- Cs4K2SbP (P-6m2): PET-MAD-S 1.6 (machine-learned potential) conventional cell volume 373.2 Å³, number of atoms in the cell 8
- rhombohedral As2SeTe2 (R-3m, #166): PBEsol+D3(BJ) conventional cell volume (hexagonal axes) 375.8 Å³, number of atoms in the cell 15
- chalcopyrite As2CdSn: LDA conventional cell volume 437.8 Å³, number of atoms in the cell 16, volume per atom 27.36 Å³
- tetragonal GeRh2SiSr (I4mm, #107): PBEsol conventional cell volume (Z = 2) 179.7 Å³
- tetragonal MgNaP (P4/nmm, #129): PET-OMat-S (machine-learned potential) conventional cell volume (6 atoms) 129.5 Å³
- hexagonal MoPb2 (P6_422, #181): PBEsol conventional cell volume 193.8 Å³, number of formula units Z 3
- rhombohedral ErKTe2 (R-3m, #166): PBEsol conventional cell volume (hexagonal axes, 12 atoms) 411.9 Å³
- trigonal B2Ga5N8Sc (P3m1, #156): r²SCAN conventional cell volume 167.7 Å³, number of atoms in the cell 16
- NaNbO3 (R3c): PBE conventional cell volume (hexagonal axes, 30 atoms) 369.5 Å³, volume per atom 12.32 Å³
- orthorhombic Ge2PbS2Se (Cmc2_1, #36): PET-MAD-S 1.6 (machine-learned potential) conventional cell volume 628.8 Å³, number of formula units Z 4
- cubic AsLi2Rh (F-43m, #216): r2SCAN+rVV10 conventional cell volume 205.6 Å³, number of atoms in the cell 16
- hexagonal AuCd (P-6m2, #187): r²SCAN conventional cell volume 38.24 Å³, number of atoms in the cell 2
- BaTiO3 (Amm2): rigid-ion Morse (force field) (remark: doubtful) conventional cell volume 128.3 Å³, number of formula units Z 2, volume per atom 12.83 Å³
- BNbO4 (I-4): vdW-DF3-opt1 conventional cell volume (12 atoms) 210.3 Å³, volume per atom 17.53 Å³
- rhombohedral CaLa (R-3m, #166): r²SCAN conventional cell volume (hexagonal axes) 239.1 Å³, number of formula units Z 3
- triclinic K3Na3Ni4O8 (P1, #1): r2SCAN+U conventional cell volume 270.9 Å³, number of atoms in the cell 18
- RaSnO3 (P63/mmc): r²SCAN conventional cell volume 602.4 Å³, number of formula units Z 8
- triclinic MoO16Sn7 (P-1, #2): r²SCAN conventional cell volume (Z = 1) 264.2 Å³
- hexagonal IrMnV (P6_3/mmc, #194): r²SCAN conventional cell volume 75.07 Å³, number of formula units Z 2
- monoclinic SiSn (P2_1, #4): PBEsol conventional cell volume (12 atoms) 271.1 Å³
- monoclinic GeSi5 (C2/m, #12): Tersoff (force field) conventional cell volume 490.4 Å³, number of formula units Z 4
- cubic Co4MoRu (F-43m, #216): LDA (remark: doubtful) conventional cell volume (Z = 4) 265.5 Å³
- tetragonal AgIn2LiSe4 (I-4, #82): r2SCAN+rVV10 conventional cell volume 427.4 Å³, number of atoms in the cell 16, volume per atom 26.71 Å³
- orthorhombic Br4Cu2RbTl (I222, #23): r2SCAN+rVV10 conventional cell volume (Z = 2) 482.6 Å³